Simulation summary

| formula | symmetry | system | functional | remark | result |
|---|---|---|---|---|---|
| Rb₂Li₁₄Pb₃O₁₄ | Immm | n-type carriers | r2SCAN with spin–orbit coupling | - | Seebeck coefficient at 300 K (doping 1e+18 per cm³) -425 μV/K; Seebeck coefficient at 300 K (doping 1e+19 per cm³) -233 μV/K; Seebeck coefficient at 300 K (doping 1e+20 per cm³) -81 μV/K; Seebeck coefficient at 300 K (doping 1e+21 per cm³) -20 μV/K |
| Mg4Cu3AgAl4 | P2/m | - | r²SCAN | - | calculated band gap 0.00 eV |
| RuZnSb₆ | C2/m | - | r2SCAN+rVV10 | - | resistivity times mean free path along worst axis 48.0 ×10⁻¹⁶ Ω m² |
| Ir₅Al₄Ge | P4/mmm | ε_[110] = +1%, uniaxial | WC | doubtful | density of states within about 0.2 eV of the Fermi level 0.348 states/eV per atom |
| ordered SnS₁.₅Se₀.₅ | Ima2 | ε_biax = -3% in the (001) plane, all other strains zero | HSE06 | - | calculated smallest direct gap 1.361 eV |
| AgAsSeS | Pm | - | r²SCAN | - | nearest neighbours (As–S) 2.19 Å; nearest neighbours (As–Se) 2.53 Å; nearest neighbours (Ag–Se) 2.67 Å |
| Cu₂MnTe₃ | P2₁/m | - | r2SCAN+rVV10 | - | states at the Fermi level per eV per atom of its element (Cu 3d) 0.16; states at the Fermi level per eV per atom of its element (Mn 3d) 0.24; states at the Fermi level per eV per atom of its element (Te 5s) 0.007; states at the Fermi level per eV per atom of its element (Te 5p) 0.50 |
| Ba6S2I3Br | C2/m | - | r2SCAN+rVV10 | - | quadrupole coupling size (Br) 3.47 MHz; highest NQR line (Br) 1.84 MHz |